DFT results

When anhydrous phase B (Mg14Si5O24) is calculated with GGA-PBEsol, the calculated lowest direct band-gap energy E_dir is 4.810 eV.
When Ru3Al2Sn in P-3m1 (using the Fe3Al2Sn cell parameters) is calculated with r²SCAN, the calculated band gap is 0.0 eV.
We ran GGA-PBEsol on In4NPBi2 in P3m1 (under 2 GPa pressure) and found that its a is 3.496 angstrom, its cell length c is 18.36 angstrom, its ρ is 7.881 g cm⁻³, its mean nearest-neighbour distance is 2.572 angstrom, its d_min(In–first shell) is 2.143 angstrom and its maximum first-shell bond length around indium is 3.496 angstrom.
We ran HSE06 with spin–orbit coupling on holes in AlF3 in Pm-3m and found that its (PF/τ)_max (300 K) is 41 ×10¹⁰ W/(m K² s), its (PF/τ)_max (600 K) is 65 ×10¹⁰ W/(m K² s) and its (PF/τ)_max (900 K) is 80 ×10¹⁰ W/(m K² s).
When Fm-3m CaS(100) on P4mm BaTiO3(100) is calculated with r2SCAN+rVV10 with HSE06 band edges, the valence band discontinuity ΔEv (positive if higher in CaS) is 1.74 eV and the conduction band discontinuity ΔEc (positive if higher in CaS) is 1.85 eV.
We ran r²SCAN on ordered Sn0.7Ge0.3 in P1 and found that its formation energy from the elements is 0.0 eV atom⁻¹.
We ran r2SCAN+rVV10 on CdBiSb in P-1 and found that its N(EF) including spin-orbit coupling is 0.34 per eV per atom.
When GdMg3(111) in Fm-3m (top layer Gd, then Mg and, on the other side, top layer Mg, then Mg and Mg) is calculated with r²SCAN, the mean E_surf is 1.12 J m⁻² and the mean tensile surface stress averaged over in-plane directions is 0.9 N/m.
We ran r2SCAN+rVV10 on KAl2Br7(010) in P21/c (top layer 2 Br, then KBr2) and found that its shift of the outer Br atoms toward the vacuum, relative to the slab midplane is 0.06 angstrom.
When Sr2CePuO6 in P21/c is calculated with r²SCAN, the effective hole mass along a direction tilted 16° from the c axis is 7.6 m_0, the hole effective mass along the b axis is 27 m_0 and the mh* (16° from a*) is 39 m_0.
When Ga2TeS2 in I41md is calculated with GW (G₀W₀@r2SCAN), the calculated band gap is 3.5 eV.
When RuOsP(100) in Pnma is calculated with r²SCAN, the WF is 5.0 eV.
When HP1-SiS2 in P21/c (+2.4% uniaxial strain along [010]) is calculated with rVV10, the lowest zone-center optical phonon frequency (negative if imaginary) is 80.40 cm^-1.
We ran PET-OMat-S (machine-learned potential) on SrRh3Zn2 in P6/mmm and found that its VRH shear modulus G is 53.10 GPa, its Hill Young's modulus EH is 137.6 GPa, its C11 is 174.1 GPa, its C12 is 83.73 GPa, its C13 is 67.25 GPa and its C33 is 225.3 GPa.
Measurements on Y2S3 (monoclinic, P21/m) find a band gap of 2.58 eV. We ran r²SCAN on Y2S3 (yttrium sulfide) in Pnma and found that its calculated smallest direct gap is 0.99 eV.
When AgZnAl in Imm2 is calculated with r²SCAN, the ⟨V_Bader⟩(Ag) is 20.2 Å^3, the ⟨V_Bader⟩(Zn) is 15.3 Å^3 and the ⟨V_Bader⟩(Al) is 11.7 Å^3.
We ran r²SCAN on ZrRhAl in Pnma and found that its occupation n_4d per Zr atom is 2.9, its centre of gravity of the occupied Zr 4d states with respect to the Fermi energy is -2.56 eV, its occupation n_4d per Rh atom is 8.4, its centre of gravity of the occupied Rh 4d states with respect to the Fermi energy is -3.23 eV, its occupation n_3p per Al atom is 2.2 and its centre of gravity of the occupied Al 3p states with respect to the Fermi energy is -3.17 eV.
We ran r2SCAN+rVV10 on P-4m2 InGaSb2(100) [zincblende (110)] on top of P63/mmc potassium bismuthide (10-10) and found that its work of separation is 0.55 J m⁻² and its shortest nearest-neighbor distance across the interface is 2.87 angstrom.
We ran r²SCAN on Ti2NiP2 in P63/mmc and found that its L* (CIELAB colour) is 74, its CIELAB red-green coordinate a* is 3, its CIELAB b* is -2 and its CIE 1976 a,b chroma is 4.
When RbLiPtBr6 in P312 is calculated with r2SCAN+rVV10, the m* of holes parallel to the (001) plane is 5.9 m_0 and the m*h,∥c is 4.4 m_0.
When Sn7H in P-3m1 is calculated with r2SCAN+rVV10, the energy barrier for interlayer sliding is 9.81 meV/Å^2 and the interlayer slip barrier (harder-to-shear interface if there are two) is 9.81 meV/Å^2.
When BaCu2Al in R-3m is calculated with GGA-PBEsol, the lowest zone-center optical phonon frequency (negative if imaginary) is 56.67 cm^-1.
When Ca3Cu2Zn9 in Immm is calculated with r²SCAN, the main component Vzz of the EFG tensor at Cu is 3.12 ×10²¹ V/m², the (Vxx − Vyy)/Vzz at the Cu site is 0.37, the magnitude of CQ(Cu) is 16.6 MHz and the Cu NQR frequency ν_NQR (highest line) is 8.49 MHz.
We ran HSE on Ba3Ca3As4P2 in P-62m and found that its calculated band gap is 0.9 eV.
We ran HSE on La4AgIn(110) in P4/mmm (d_slab = 11.1 Å) and found that its WF is 3.0 eV.
When K2NaAs in P63/mmc is calculated with r2SCAN+rVV10, the density of states effective mass for electrons is 0.15 m_0, the effective density of states at the conduction band edge at 300 K is 1.5e+18 per cm³, the CB1–CB2 separation is 2.10 eV, the hole effective mass is 2.5 m_0, the density of states effective mass of holes is 3.9 m_0 and the valence-band effective DOS at 300 K is 1.9e+20 per cm³.
We ran HSE on Ca2SiO4 (dicalcium silicate) in P21/m and found that its calculated smallest direct gap is 5.99 eV and its calculated SOC-corrected band gap is 5.99 eV.
When La2IrCuAs2O2 in P-4m2 is calculated with r²SCAN, the volume per atom is 18 A^3/atom.
We ran r²SCAN on SrP2Se6 in C2/m and found that its formation energy from the elements is -0.5 eV atom⁻¹.
We ran SevenNet-l3i5+D3(BJ) (machine-learned potential) on H2GaCl5 in P1 and found that its incompressibility is 6 GPa.
We ran r²SCAN on VB (vanadium monoboride) in I41/amd and found that its L* (CIELAB colour) is 78, its CIELAB red-green coordinate a* is 0.00, its CIELAB b* is 1 and its CIE 1976 a,b chroma is 1.
When SrMgNiF6 in P-31c is calculated with r2SCAN+U, the magnitude of CQ(Mg) is 1.24 MHz, the Mg NQR frequency ν_NQR (highest line) is 0.373 MHz, the main component Vzz of the EFG tensor at Ni is 0.34 ×10²¹ V/m², the (Vxx − Vyy)/Vzz at the Ni site is 0.00, the magnitude of CQ(Ni) is 1.33 MHz and the Ni NQR frequency ν_NQR (highest line) is 0.663 MHz.